Calculated properties

Q: What does GAM give for AuAl$_{8}$ [I4/mmm]?
A: The volume of the conventional unit cell (Z = 2) is 282.0 Å³.